Computed values

* α-Ta, substitutional Re, on 1 of 32 sublattice sites: DFT (PBEsol) energy of substitution -0.9 eV
* CeMo2CSi2 (space group P4/mmm), Ga substituting for Si, 1 in 8: BEEF-vdW energy of substitution 0.4 eV
* Ga5 Ti3 (space group Pmmm, no. 47), Mn incorporated on the Ti sublattice (next to 8 Ga and 4 Ti), on 1 of 12 sublattice sites: PET-OMat-S (machine-learned potential) energy of substitution 0.9 eV
* In3 Pt1 Y4 (space group P4/mmm, no. 123), Ag incorporated on the Pt sublattice, on 1 of 4 sublattice sites: DFT (PBEsol) (remark: doubtful) energy of substitution 1.5 eV
* Ga2 In1 Se2 Te1 (space group P3m1, no. 156), P incorporated on the Te sublattice (site 2 of 2), on 1 of 8 sublattice sites: PET-OMat-S+D3(BJ) (machine-learned potential) energy of substitution 0.6 eV
* ZnS (space group Cm), Si substituting for Zn (site 2 of 5), 1 in 15: MS0 (remark: doubtful: it includes the strain energy of another functional's geometry) energy of substitution 3.4 eV
* Be1 I3 Rb1 (space group C2/m, no. 12), Te incorporated on the I sublattice (3-fold site), on 1 of 18 sublattice sites: PET-OMat-S (machine-learned potential) energy of substitution 1.6 eV
* Sc6SeS5 (space group C2/m), P substituting for S (site 2 of 3), 1 in 20: r2SCAN meta-GGA energy of substitution 0.6 eV
* C5 Si3 Ti2 (space group Imm2, no. 44), Ge incorporated on the C sublattice (next to 4 Si), on 1 of 25 sublattice sites: DFT-LDA (remark: doubtful: it includes the strain energy of another functional's geometry) energy of substitution 2.2 eV
* Co9 Cu1 Ta1 W1 (space group R3m, no. 160), Nb incorporated on the Ta sublattice, on 1 of 4 sublattice sites: r2SCAN meta-GGA energy of substitution 0.2 eV
* Mg1 O6 Pt3 (space group Cmmm, no. 65), Be incorporated on the Mg sublattice, on 1 of 4 sublattice sites: DFT (PBEsol) energy of substitution 2.2 eV
* triclinic CaGe2O5, Cr incorporated on the Ca sublattice, on 1 of 4 sublattice sites: OFR2 (remark: doubtful: it includes the strain energy of another functional's geometry) energy of substitution 4.6 eV